| compound | symmetry | system | theory | result |
|---|---|---|---|---|
| cubic WSBr | F-43m | - | r²SCAN+rVV10, without spin-orbit coupling, over all directions | mean electron mass 0.82 electron masses |
| orthorhombic SnPb3S3Se | Pmmm | - | mBEEF | energy of formation -0.48 eV per atom |
| Hf5TaC4N2 | P-3m1 | Na substituting for Hf (site 3 of 3), 1 in 15 | HSE06 | substitution energy 3.78 eV |
| monoclinic LaSiF7 | P2_1/m | - | r²SCAN | nearest neighbours (Si–F) 1.68 Å; nearest neighbours (La–F) 2.35 Å |
| monoclinic CsI2 | C2/m | - | PBE0 | lowest optical phonon at the zone centre (negative if imaginary) 11.64 cm⁻¹ |
| orthorhombic CaIrZn4 | Pmma | - | r²SCAN | elastic constant (C44) 31.1 GPa; elastic constant (C55) 31.6 GPa; elastic constant (C66) 44.0 GPa |
| RbSm(CO3)2 | C2/c | (110) surface, ending in O over Rb | r²SCAN | outer atoms move out from slab middle (O) -0.09 Å |
| triclinic ReTc2Se4 | P1 | - | r²SCAN | net moment 0.14 μB per atom |